Simulation summary

## Sr2CuZn (R3m, #160), ε_[11-20] = +1.2%, uniaxial
PBEsol results
lowest optical phonon frequency at Γ (imaginary shown as negative): 67.31 cm^-1

## TaNb3V4Al4 (Pmm2), +1% biaxial strain in the (001) plane, other dimensions held
PBEsol results
lowest optical phonon frequency at Γ (imaginary shown as negative): 80.89 cm^-1

## BI3 (P63/m, #176), 2 GPa
rVV10 results
lowest optical phonon frequency at Γ (imaginary shown as negative): 39.64 cm^-1

## RuIrCuZn (F-43m, #216)
PET-OMat-S (machine-learned potential) results
lowest optical phonon frequency at Γ (imaginary shown as negative): 117.6 cm^-1

## Al2S2Se (Imm2, #44)
PET-OMAD-S+D3(BJ) (machine-learned potential) results
lowest optical phonon frequency at Γ (imaginary shown as negative): 98.29 cm^-1
average lattice thermal conductivity at room temperature: 9.343 W/m·K
isotopically pure lattice thermal conductivity κ_pure at room temperature, averaged over x, y and z: 9.626 W/m·K

## Sb2SO6 (C2/c), -2.25% biaxial strain in the (010) plane
r2SCAN results
lowest optical phonon frequency at Γ (imaginary shown as negative): 50.81 cm^-1
one-third of the trace of the high-frequency dielectric tensor: 3.990
isotropically averaged refractive index n(λ → ∞): 1.998

## TiCo2Pt (P4/mmm)
EAM (force field) results
remark: doubtful: it relaxed to a cell whose proportions differ from the given one's by over 8%
lowest optical phonon frequency at Γ (imaginary shown as negative): 140.8 cm^-1

## ordered AlAs0.5Sb0.5 (P-4m2, #115), +2.4% (001) biaxial strain, out-of-plane dimension fixed
HSE06 results
lowest optical phonon frequency at Γ (imaginary shown as negative): 91.37 cm^-1

## Cu2AlBS4 (I-4, #82), ε_biax = -0.8% in the (001) plane
r2SCAN results
lowest optical phonon frequency at Γ (imaginary shown as negative): 92.78 cm^-1

## LiHTe (Ama2, #40)
r2SCAN results
lowest optical phonon frequency at Γ (imaginary shown as negative): 57.60 cm^-1
one-third of the trace of the high-frequency dielectric tensor: 3.700
isotropically averaged refractive index n(λ → ∞): 1.923

## BaMgAs2 (P-6m2, #187)
PBEsol results
lowest optical phonon frequency at Γ (imaginary shown as negative): -36.81 cm^-1

## Ti2Se (P63/mmc, #194), ε_biax = -1.2% in the (0001) plane
SevenNet-l3i5 (machine-learned potential) results
lowest optical phonon frequency at Γ (imaginary shown as negative): 84.03 cm^-1

## zinc blende ZnO, ε_[001] = +2.4%, uniaxial
Tersoff (force field) results
lowest optical phonon frequency at Γ (imaginary shown as negative): 608.9 cm^-1

## Ca2SrZr2O7 (I4/mmm, #139)
r2SCAN results
lowest optical phonon frequency at Γ (imaginary shown as negative): -119.8 cm^-1
one-third of the trace of the high-frequency dielectric tensor: 4.010
isotropically averaged refractive index n(λ → ∞): 2.003
birefringence Δn (n_e − n_o): 0.033

## Ga5NAs4 (I-4, #82)
MACE-MPA-0 (machine-learned potential) results
lowest optical phonon frequency at Γ (imaginary shown as negative): 85.99 cm^-1

## CdZn2Se3 (P3m1, #156), 1.5 GPa
Stillinger-Weber (force field) results
lowest optical phonon frequency at Γ (imaginary shown as negative): 60.16 cm^-1

## Cs2Bi2O5 (P1, #1), ε_[100] = -1.5%, uniaxial
PBEsol results
lowest optical phonon frequency at Γ (imaginary shown as negative): 37.68 cm^-1
one-third of the trace of the high-frequency dielectric tensor: 4.527
isotropically averaged refractive index n(λ → ∞): 2.128

## AgIn4AlTe8 (P-42m, #111)
PET-OMAD-S (machine-learned potential) results
lowest optical phonon frequency at Γ (imaginary shown as negative): 31.18 cm^-1
average lattice thermal conductivity at room temperature: 1.299 W/m·K
lattice thermal conductivity perpendicular to the c axis at room temperature: 1.536 W/m·K
κ_L along the c axis at room temperature: 0.823 W/m·K
isotopically pure lattice thermal conductivity κ_pure at room temperature, averaged over x, y and z: 1.307 W/m·K

## BaCd2F6 (Immm, #71)
PBEsol results
lowest optical phonon frequency at Γ (imaginary shown as negative): 74.39 cm^-1
one-third of the trace of the high-frequency dielectric tensor: 2.762
isotropically averaged refractive index n(λ → ∞): 1.662

## LaAgO3 (R-3c, #167)
r2SCAN results
lowest optical phonon frequency at Γ (imaginary shown as negative): -36.89 cm^-1

## RbBiSTe (R3m, #160)
PBEsol results
lowest optical phonon frequency at Γ (imaginary shown as negative): 55.01 cm^-1
one-third of the trace of the high-frequency dielectric tensor: 9.922
isotropically averaged refractive index n(λ → ∞): 3.150

## GeH3Cl (Cmc21), at 3 GPa
HSE06+D3 results
lowest optical phonon frequency at Γ (imaginary shown as negative): 61.45 cm^-1

## AgCuHgGeSe4 (I-4, #82), ε_biax = +0.5% in the (100) plane
r2SCAN results
lowest optical phonon frequency at Γ (imaginary shown as negative): 24.65 cm^-1

## HgZn2SeTe2 (Imm2)
r2SCAN results
lowest optical phonon frequency at Γ (imaginary shown as negative): 29.78 cm^-1
average lattice thermal conductivity at room temperature: 2.419 W/m·K
isotopically pure lattice thermal conductivity κ_pure at room temperature, averaged over x, y and z: 2.439 W/m·K